{"compound": "germanium diselenide", "space_group": "I-42d, tetragonal", "method": "HSE06", "computed minimum direct band gap [eV]": 2.77, "experiment": "GeSe2 (P21/c): band gap 2.5 eV (crystalline)"}
{"compound": "CdBeTe2", "space_group": "Pna21, orthorhombic", "method": "HSE06", "computed minimum direct band gap [eV]": 2.74}
{"compound": "Ti3GeO8", "space_group": "P-4m2, tetragonal", "method": "HSE06", "computed minimum direct band gap [eV]": 3.99, "crystallographic density Dx [g/cm3]": 4.29, "formation energy ΔEcp relative to the most competing phases [meV atom⁻¹]": 29}
{"compound": "lead diselenide", "space_group": "C2/m, monoclinic", "method": "HSE06", "computed minimum direct band gap [eV]": 1.12, "computed electronic band gap Eg with SOC included [eV]": 0.88, "computed smallest direct gap including spin–orbit coupling (SOC) [eV]": 0.91}
{"compound": "Sr4SbAsO", "space_group": "I4mm", "method": "HSE06", "computed minimum direct band gap [eV]": 1.80, "computed electronic band gap Eg with SOC included [eV]": 1.59, "computed smallest direct gap including spin–orbit coupling (SOC) [eV]": 1.64}
{"compound": "Ta3O7F", "space_group": "Cmmm, orthorhombic", "method": "HSE06", "computed minimum direct band gap [eV]": 4.42, "computed electronic band gap Eg with SOC included [eV]": 3.76}
{"compound": "NaPtAtO6", "space_group": "P312", "method": "r2SCAN", "computed minimum direct band gap [eV]": 1.22, "computed electronic band gap Eg with SOC included [eV]": 0.86, "computed smallest direct gap including spin–orbit coupling (SOC) [eV]": 1.00}
{"compound": "SiOS", "space_group": "C2221, orthorhombic", "method": "HSE06", "computed minimum direct band gap [eV]": 4.40}